Calculated properties

Zr2CoGa3 (space group P63/mmc) by PBEsol → volume of the conventional unit cell 187.3 Å³, number of atoms in the cell 12, volume per atom 15.60 Å³